| Compound | Space group | System | Theory | Remark | Result |
|---|---|---|---|---|---|
| Ba4Ga3Si | Pmm2 | - | r²SCAN | - | maximum magnetic moment on an individual atom 0.10 μB; magnetization 0.00 T; abs((N_↑ − N_↓)/(N_↑ + N_↓)) at EF 0.00 %; energy of the lowest non-ferromagnetic order relative to the ferromagnetic state -11 meV per magnetic atom |
| β-barium hexafluorozirconate | - | hydrogen at an interstitial site (H_i), defect formation energy minimized over growth conditions | r2SCAN with HSE06 band edges | - | E_f(q = +1, EF = E_VBM) -3.66 eV; E_f(q = 0, EF = E_VBM) 3.18 eV; E_f(q = -1, EF = E_VBM) 8.66 eV |
| BaIn2Si3O10 | P21/m | - | r²SCAN | - | mean Ba Bader volume 24.1 Å^3; mean In Bader volume 12.0 Å^3; mean Si Bader volume 2.8 Å^3; mean O Bader volume 14.8 Å^3 |
| Fr2LiPuI6 | Fm-3m | - | r2SCAN+rVV10 | - | absolute local spin moment on Pu including SOC 4.73 μB |
| Sr3Zn2Al4 | C2/m | - | r²SCAN | - | D(EF) 0.36 per eV per atom |
| Ba10CuZn4W5O30 | P-1 | - | r2SCAN+U | - | calculated energy gap 1.92 eV |
| ZnAsF5 | C2/c | native zinc interstitial (Zn_i), defect formation energy minimized over growth conditions | r2SCAN with HSE06 band edges | further charges may be stable; From another starting structure this defect rearranged the whole cell, so a lower form exists, its energies are upper limits, and its levels may be wrong | E_f(q = +2, EF = E_VBM) -4.60 eV; E_f(q = +1, EF = E_VBM) -0.85 eV; E_f(q = 0, EF = E_VBM) 2.56 eV |
| NiMn2O6 | P-31m | - | r²SCAN | - | magnetization 0.28 T; P(EF) 100 % |